r²SCAN+rVV10 run on C5H9N2NaO6 (P-1) finished: EFG tensor eigenvalue V_zz for Na = 0.92 ×10²¹ V/m², quadrupole asymmetry parameter for sodium = 0.58, absolute value of eQV_zz/h at the sodium nucleus = 2.31 MHz, highest zero-field quadrupole resonance frequency of the Na nuclei = 1.22 MHz
DFT-r2SCAN run on LuCoSi (Pnma) finished: EFG tensor eigenvalue V_zz for Lu = -8.17 ×10²¹ V/m², quadrupole asymmetry parameter for lutetium = 0.87, absolute value of eQV_zz/h at the lutetium nucleus = 689 MHz, highest zero-field quadrupole resonance frequency of the Lu nuclei = 136 MHz, EFG tensor eigenvalue V_zz for Co = 4.76 ×10²¹ V/m², quadrupole asymmetry parameter for cobalt = 0.94
DFT-r2SCAN run on ZrPd3Au2 (Cmmm) finished: EFG tensor eigenvalue V_zz for Zr = 2.16 ×10²¹ V/m², quadrupole asymmetry parameter for zirconium = 0.08, absolute value of eQV_zz/h at the zirconium nucleus = 9.20 MHz, highest zero-field quadrupole resonance frequency of the Zr nuclei = 2.76 MHz
DFT-r2SCAN run on YZnAl (P-6m2) finished: EFG tensor eigenvalue V_zz for Al = 2.37 ×10²¹ V/m², quadrupole asymmetry parameter for aluminum = 0.00, absolute value of eQV_zz/h at the aluminum nucleus = 8.41 MHz, highest zero-field quadrupole resonance frequency of the Al nuclei = 2.52 MHz
DFT-r2SCAN run on YAgAs2 (I4/mmm) finished: EFG tensor eigenvalue V_zz for Y = 4.07 ×10²¹ V/m², quadrupole asymmetry parameter for yttrium = 0.00, EFG tensor eigenvalue V_zz for Ag = 0.49 ×10²¹ V/m², quadrupole asymmetry parameter for silver = 0.00
DFT-r2SCAN run on Rb2Pa(PO4)2 (P-3) finished: EFG tensor eigenvalue V_zz for Rb = -4.04 ×10²¹ V/m², quadrupole asymmetry parameter for rubidium = 0.00, absolute value of eQV_zz/h at the rubidium nucleus = 13.1 MHz, highest zero-field quadrupole resonance frequency of the Rb nuclei = 6.53 MHz, EFG tensor eigenvalue V_zz for P = -2.76 ×10²¹ V/m², quadrupole asymmetry parameter for phosphorus = 0.00
DFT-r2SCAN run on Na4ScRh3O8 (R-3m) finished: EFG tensor eigenvalue V_zz for Sc = 2.52 ×10²¹ V/m², quadrupole asymmetry parameter for scandium = 0.00, absolute value of eQV_zz/h at the scandium nucleus = 13.4 MHz, highest zero-field quadrupole resonance frequency of the Sc nuclei = 2.87 MHz, EFG tensor eigenvalue V_zz for Rh = -2.15 ×10²¹ V/m², quadrupole asymmetry parameter for rhodium = 0.34
r²SCAN+rVV10 run on C22H26N4O2S2 (P-1) finished: EFG tensor eigenvalue V_zz for O = -15.3 ×10²¹ V/m², quadrupole asymmetry parameter for oxygen = 0.17, absolute value of eQV_zz/h at the oxygen nucleus = 9.48 MHz, highest zero-field quadrupole resonance frequency of the O nuclei = 2.83 MHz, EFG tensor eigenvalue V_zz for S = 20.4 ×10²¹ V/m², quadrupole asymmetry parameter for sulfur = 0.75
r²SCAN+rVV10 run on CdGa2I2Br2 (C2/m) finished: EFG tensor eigenvalue V_zz for Cd = 1.56 ×10²¹ V/m², quadrupole asymmetry parameter for cadmium = 0.22, EFG tensor eigenvalue V_zz for Ga = -2.04 ×10²¹ V/m², quadrupole asymmetry parameter for gallium = 0.17, absolute value of eQV_zz/h at the gallium nucleus = 8.44 MHz, highest zero-field quadrupole resonance frequency of the Ga nuclei = 4.24 MHz
DFT-r2SCAN run on NiPt15Zn4 (P4/mmm) finished: EFG tensor eigenvalue V_zz for Ni = 4.58 ×10²¹ V/m², quadrupole asymmetry parameter for nickel = 0.00, absolute value of eQV_zz/h at the nickel nucleus = 17.9 MHz, highest zero-field quadrupole resonance frequency of the Ni nuclei = 8.97 MHz
r²SCAN+rVV10 run on Sr5As2OS (P4/mmm) finished: EFG tensor eigenvalue V_zz for As = -0.46 ×10²¹ V/m², quadrupole asymmetry parameter for arsenic = 0.00, absolute value of eQV_zz/h at the arsenic nucleus = 3.48 MHz, highest zero-field quadrupole resonance frequency of the As nuclei = 1.74 MHz, EFG tensor eigenvalue V_zz for O = 4.86 ×10²¹ V/m², quadrupole asymmetry parameter for oxygen = 0.00
DFT-r2SCAN run on BaScSn (P4/nmm) finished: EFG tensor eigenvalue V_zz for Ba = 0.69 ×10²¹ V/m², quadrupole asymmetry parameter for barium = 0.00, absolute value of eQV_zz/h at the barium nucleus = 3.92 MHz, highest zero-field quadrupole resonance frequency of the Ba nuclei = 1.96 MHz, EFG tensor eigenvalue V_zz for Sc = 0.98 ×10²¹ V/m², quadrupole asymmetry parameter for scandium = 0.00